Simulation summary

r²SCAN gives eta-AuSn4 [Ccce] a volume of the unit cell (20 atoms) of 511.0 Å³.
DFT-LDA gives SiGe [I-4m2] a cell volume of 65.28 Å³ and a number of atoms in the cell of 4.